YS2 (space group P21/c) (at 600 K) was studied in r2SCAN meta-GGA, where its force from third-order IFCs as % of that from second-order IFCs at classical thermal displacements equals 22, its % of heat-carrying phonon scattering from 4ph processes equals 11 and its percentage of κ_lat carried by phonon coherences equals 19.